Calculated properties

| Compound | Space group | Theory | Absorption cross section per unit volume of a small sphere in water from 400 to 700 nm [μm²/μm³] | Absorption cross section per unit volume of a small sphere in water from 700 to 1350 nm [μm²/μm³] |
|---|---|---|---|---|
| monoclinic AsCu₂Pd₂ | C2/c | r2SCAN meta-GGA | 19 | 5.3 |
| tetragonal AuZr | P4/mmm | r2SCAN meta-GGA | 26 | 5.0 |
| orthorhombic SnZn₅Zr₆ | Immm | r2SCAN meta-GGA | 15 | 6.0 |
| orthorhombic NiSc₃ | Pnma | r2SCAN meta-GGA | 17 | 5.0 |
| tetragonal Al₂MnPd | P4/mmm | r2SCAN meta-GGA | 19 | 8.5 |
| C14 Laves phase EuMg₂ | - | r2SCAN meta-GGA | 29 | 4.3 |
| monoclinic Nb₂V₂W₃ | C2/m | r2SCAN meta-GGA | 11 | 4.2 |
| tetragonal Al₄NiSi₂Th | P4/mmm | r2SCAN meta-GGA | 11 | 4.6 |
| monoclinic PtZn₅ | C2/m | r2SCAN meta-GGA | 15 | 3.3 |
| Pt3Al | P4/mbm | r2SCAN meta-GGA | 11 | 4.5 |
| hexagonal H₂LaPtSn | P6₃/mmc | r2SCAN meta-GGA | 17 | 11 |
| orthorhombic AuCa₃N | Pnma | r2SCAN meta-GGA | 19 | 24 |
| monoclinic In₆NiRh₅ | P2/m | r2SCAN meta-GGA | 21 | 7.3 |
| cubic AuSnTe | P2₁3 | r2SCAN+rVV10 | 11 | 4.9 |
| MnRuAl2 | P4/mmm | r2SCAN meta-GGA | 13 | 4.1 |
| monoclinic Ag₈SnZn₂ | C2/m | r2SCAN meta-GGA | 15 | 3.9 |